First-principles data

When Cd3HgSn4S4 (space group Cm) is calculated with DFT (r2SCAN) (remark: doubtful: it includes the strain energy of another functional's geometry), the mixing enthalpy with respect to P21/m HgSnS and P21/m CdSnS is -8.027 meV atom⁻¹.